{"compound": "ordered Ga0.25Al0.75P", "space_group": "P-43m", "system": "Ga vacancy defect", "method": "r²SCAN with HSE06 band edges", "remark": "further charges may be stable", "spectral width of the emission at room temperature (h⁺ capture, initial q = -2) [eV]": 0.23}
{"compound": "luzonite Ga3AlAs4", "space_group": "P-43m", "system": "As on Al's site", "method": "HSE06 hybrid DFT", "luminescence band width at room temperature for capture of an electron by the defect with charge +2 [eV]": 0.23}
{"compound": "BaIn2O4", "space_group": "P21/m", "system": "Ba on In's site, site 2e at 0.35 0.25 0.87", "method": "r²SCAN with HSE06 band edges", "luminescence band width at room temperature for capture of an electron by the defect with charge 0 [eV]": 0.51}
{"compound": "PdSe2", "space_group": "P21/c", "system": "I on Se's site", "method": "r²SCAN+rVV10 with HSE06 band edges", "luminescence band width at room temperature for capture of an electron by the defect with charge +1 [eV]": 0.25}
{"compound": "Cd2BeO3", "space_group": "Cmc21", "system": "O vacancy, site 4a at 0 0.41 0.16", "method": "r²SCAN with HSE06 band edges", "remark": "further charges may be stable", "spectral width of the emission at room temperature (h⁺ capture, initial q = +1) [eV]": 0.42}
{"compound": "ZnInGaO4 (zinc indium gallium oxide)", "space_group": "R3m", "system": "interstitial F atom", "method": "r²SCAN with HSE06 band edges", "remark": "further charges may be stable", "luminescence band width at room temperature for capture of an electron by the defect with charge 0 [eV]": 0.60}
{"compound": "P2Pd3S8", "space_group": "P-3m1", "system": "native S interstitial", "method": "r²SCAN+rVV10 with HSE06 band edges", "luminescence band width at room temperature for capture of an electron by the defect with charge +1 [eV]": 0.46}
{"compound": "Sr2TbAlSe5 (strontium terbium aluminum selenide)", "space_group": "Cmc21", "system": "Zr atom occupying a Tb lattice site", "method": "r²SCAN+rVV10 with HSE06 band edges", "remark": "further charges may be stable", "spectral width of the emission at room temperature (h⁺ capture, initial q = 0) [eV]": 0.32}
{"compound": "BaTe (barium telluride)", "space_group": "P63/mmc", "system": "Ba vacancy defect", "method": "r²SCAN+rVV10 with HSE06 band edges", "luminescence band width at room temperature for capture of an electron by the defect with charge -1 [eV]": 0.28}
{"compound": "Zn2AlO2N", "space_group": "Cmc21", "system": "N on O's site", "method": "r²SCAN with HSE06 band edges", "luminescence band width at room temperature for capture of an electron by the defect with charge 0 [eV]": 0.46}
{"compound": "ordered In0.75Al0.25As", "space_group": "P-43m", "system": "As vacancy defect", "method": "r²SCAN+rVV10 with HSE06 band edges", "remark": "further charges may be stable", "spectral width of the emission at room temperature (h⁺ capture, initial q = -1) [eV]": 0.33}
{"compound": "ordered Hf0.75Zr0.25O2", "space_group": "P1", "system": "Al atom occupying a Hf lattice site, 1a (0, 0, 0)", "method": "r²SCAN with HSE06 band edges", "remark": "further charges may be stable", "luminescence band width at room temperature for capture of an electron by the defect with charge 0 [eV]": 0.72}